Simulation summary

- Sr6Te3Se2S (space group C2/m): HSE06 electronic permittivity 4.96, refractive index 2.23, birefringence 0.012, reflectance below the gap 0.145, electronic polarisability 53.8 Å³ per formula unit
- Cs3Mo2Cl9 (space group P63/mmc): r²SCAN+U+rVV10 and HSE06 electronic permittivity 3.05, ionic permittivity 2.23, refractive index 1.75, birefringence 0.083, reflectance below the gap 0.074, electronic polarisability 39.6 Å³ per formula unit
- ZrGeF6 (space group Fm-3m): HSE06 electronic permittivity 2.27, refractive index 1.51, birefringence 0.000, reflectance below the gap 0.041, electronic polarisability 10.9 Å³ per formula unit
- MgTi2O5 (space group Cmc21): r2SCAN electronic permittivity 4.89, ionic permittivity 27.9, refractive index 2.21, birefringence 0.123, reflectance below the gap 0.142, electronic polarisability 12.2 Å³ per formula unit [lab value: MgTi2O5 (Cmcm): refractive index = 2.11 (at 589 nm, least principal value)]
- SrCaAs2 (space group P-62m): HSE06 electronic permittivity 7.46, refractive index 2.73, birefringence 0.740, reflectance below the gap 0.215, electronic polarisability 18.4 Å³ per formula unit
- Sc(TeO3)F (space group Pnna): HSE06 electronic permittivity 3.43, refractive index 1.85, birefringence 0.051, reflectance below the gap 0.089, electronic polarisability 9.49 Å³ per formula unit
- Na2SO3 (space group P-3): HSE06 electronic permittivity 2.39, refractive index 1.55, birefringence 0.053, reflectance below the gap 0.046, electronic polarisability 5.89 Å³ per formula unit [lab value: refractive index = 1.565 (hexagonal, at 589 nm, single listed value)]
- V3O6(AsO4) (space group P-4m2): HSE06 electronic permittivity 4.45, refractive index 2.11, birefringence 0.486, reflectance below the gap 0.127, electronic polarisability 22.0 Å³ per formula unit
- Ba3WO6 (space group Fm-3m): r2SCAN (remark: has imaginary modes) electronic permittivity 4.19, refractive index 2.05, birefringence 0.000, reflectance below the gap 0.118, electronic polarisability 21.3 Å³ per formula unit, highest polar longitudinal frequency 722 cm-1
- BiSe2 (space group C2/m): HSE06 electronic permittivity 14.6, refractive index 3.82, birefringence 0.532, reflectance below the gap 0.343, electronic polarisability 16.8 Å³ per formula unit
- LiRhF6 (space group R-3): r²SCAN and HSE06 electronic permittivity 2.78, ionic permittivity 3.32, refractive index 1.67, birefringence 0.004, reflectance below the gap 0.063, electronic polarisability 8.53 Å³ per formula unit
- BaPdCl5 (space group Immm): r²SCAN+rVV10 shifted to the HSE06 gap electronic permittivity 16.5, birefringence at long wavelengths 4.260, birefringence at 589 nm 2.248, onset of direct absorption at 1 per μm 1.12 eV, calculated onset above band gap 0.05 eV
- ScInS2 (space group P63/mmc): HSE06 electronic permittivity 8.91, refractive index 2.99, birefringence 0.122, reflectance below the gap 0.248, electronic polarisability 15.6 Å³ per formula unit
- Er2CuGe4O12 (space group P-1): HSE06 electronic permittivity 3.23, refractive index 1.80, birefringence 0.069, reflectance below the gap 0.081, electronic polarisability 25.1 Å³ per formula unit
- Mg6ZnVO8 (space group P4/mmm): HSE06 electronic permittivity 3.38, refractive index 1.84, birefringence 0.026, reflectance below the gap 0.087, electronic polarisability 16.0 Å³ per formula unit
- TlCu(CO3)(OH) (space group P63/m): HSE06 electronic permittivity 3.47, refractive index 1.86, birefringence 0.101, reflectance below the gap 0.091, electronic polarisability 11.0 Å³ per formula unit